- AlSb(110)/WSi2 interface: r2SCAN with HSE06 band edges (remark: this method failed a lab check: a barrier's change between two contacts on one III–V crystal; this method failed a lab check: a barrier's change between two nitrides or other such compounds on Si or Ge) electron barrier 0.81 eV, hole barrier 0.76 eV
- amorphous Al2O3 in contact with GaN: r2SCAN with hybrid band edges (remark: a learned potential made the glass; this method failed a lab check: barrier for electrons) electron barrier 2.53 eV; vs expt.: the interface of GaN with Al2O3: conduction band offset 2.2 eV (Al2O3's edge is the higher, (0001) face, GaN (0001) surface, photoemission)
- Ag3AsS3(11-20) covered by PtSn(10-11): r2SCAN+rVV10 with HSE06 band edges (remark: this method failed a lab check: a barrier's change between two metals on one substrate) electron barrier 1.24 eV, hole barrier 0.538 eV
- Lu3Si5 on AlP(110): r2SCAN with HSE06 band edges (remark: this method failed a lab check: a barrier's change between two contacts on one III–V crystal; this method failed a lab check: a barrier's change between two nitrides or other such compounds on Si or Ge) electron barrier 0.57 eV, hole barrier 1.69 eV
- AlP(110)/Ho interface: r2SCAN with HSE06 band edges (remark: this method failed a lab check: a barrier's change between two contacts on one III–V crystal; this method failed a lab check: a barrier's change between two nitrides or other such compounds on Si or Ge; 4f levels left out) electron barrier 0.39 eV, hole barrier 1.86 eV
- Co(0001)/BeO(11−20) (wurtzite structure) stack: r2SCAN+rVV10 with HSE06 band edges electron barrier 5.10 eV
- KErS2(0001) covered by LaH2(111): r2SCAN+rVV10 with HSE06 band edges (remark: this method failed a lab check: a barrier's change between two metals on one substrate; 4f levels left out) electron barrier 2.03 eV, hole barrier 1.17 eV
- CdZnTe2(001) [zincblende (100)] covered by HfIr3(100): r2SCAN+rVV10 with HSE06 band edges (remark: this method failed a lab check: a barrier's change between two metals on one substrate) electron barrier 1.05 eV, hole barrier 0.48 eV